## Ra$_{2}$LaOsO$_{6}$ (radium lanthanum osmium oxide) (Fm$\bar{3}$m)
MS1 results
remark: other calculations of this phase find no net moment
total spin moment: 3.0 μB per formula unit

## Fe$_{3}$ZnCd$_{2}$ intermetallic (P4/mmm)
TASK results
remark: another spin order may be lower
total spin moment: 8.39 μB per formula unit

## Fe3Co4Pd (Pm)
GGA-PBEsol results
remark: another spin order may be lower
total spin moment: 14.97 μB per formula unit

## Al$_{4}$Ba$_{2}$GeSi$_{3}$ (P4mm)
r2SCAN meta-GGA results
total spin moment: 0.00 μB per formula unit

## V$_{2}$AlGaO$_{6}$ (vanadium aluminum gallium oxide) (R3)
GGA-PBEsol results
total spin moment: 4.0 μB per formula unit

## Fe15Pt40As (P1)
r2SCAN meta-GGA results
total spin moment: 63.34 μB per formula unit

## Ba$_{2}$SrTi$_{2}$O$_{7}$ (barium strontium titanium oxide) (I4/mmm)
r²SCAN+rVV10 results
total spin moment: 0.00 μB per formula unit

## Rb$_{2}$Bi$_{2}$O$_{5}$ (rubidium bismuth oxide) (P4/mmm)
r²SCAN+rVV10 results
total spin moment: 0.00 μB per formula unit

## ZnPo (F-43m)
r2SCAN meta-GGA results
total spin moment: 0.00 μB per formula unit

## BaCuBe$_{2}$F$_{8}$ (barium copper beryllium fluoride) (C2/m)
r²SCAN+U results
total spin moment: 1.00 μB per formula unit

## AsCu$_{3}$Se$_{4}$ (Pmn2$_{1}$)
r²SCANh results
total spin moment: 0.00 μB per formula unit

## BrSiZr (P4/nmm)
optB86b-vdW results
total spin moment: 0.00 μB per formula unit